Computed values

Crystal; Space group; Case; Method; Remark; Result
monoclinic PdSiSe3; C2/m; evaluated at temperature T = 300 K; r2SCAN+rVV10; -; "lattice thermal conductivity (a) 1.0 W/(m K); lattice thermal conductivity (b) 24 W/(m K); lattice thermal conductivity (c) 1.2 W/(m K)"
monoclinic RbLiGe; C2/m; -; r2SCAN+rVV10; -; "layer strain when freed 0.8 %; layer spacing in the crystal 11.81 Å; shortest contact between layers 5.40 Å"
orthorhombic Sr3LaCu2O8; Amm2; -; DFT-r2SCAN; -; volume 13.0 Å³ per atom
Ba2HFI2; P-4m2; +0.8% uniaxial strain along [110]; DFT (LDA); -; volume 26.4 Å³ per atom
tetragonal Ra2PtH4; I4/mmm; -; r2SCAN shifted to the HSE06 gap; -; "refractive index at 589 nm (across c) 3.00; refractive index at 589 nm (along c) 2.47"
tetragonal hafnium germanate (HfGeO4); I4_1/a; Ge on the Hf site; r2SCAN with HSE06 band edges; further charges may be stable; "transition level below conduction band (+4/+3) 5.46 eV; transition level above valence band (+3/+1) 0.79 eV; transition level below conduction band (+3/+1) 5.43 eV; transition level above valence band (+1/0) 0.91 eV; transition level below conduction band (+1/0) 5.30 eV"
KSn2Cl5; I4/mcm; (001) surface, ending in half a plane of K over 2 Cl, from the bulk band edges; DFT-HSE06; -; surface ionization energy 5.74 eV
orthorhombic FeNi5Pt6; Cmmm; -; DFT-r2SCAN; -; net moment 0.85 μB per atom
tetragonal TiHg; P4/mmm; -; DFT-r2SCAN; -; "Neel temperature 163 K; Curie Weiss temperature 297 K; magnon bandwidth 347 meV"
MnCo3B2; Fmm2; -; DFT-PBEsol; -; energy of formation -0.34 eV per atom
Mg5RhAu6; Immm; -; DFT-r2SCAN; -; "reflectance (450 nm) 71 %; reflectance (550 nm) 70 %; reflectance (633 nm) 70 %; reflectance (650 nm) 71 %"
Li4SrAs2; R-3m; -; DFT-HSE06; -; mean electron mass 0.38 electron masses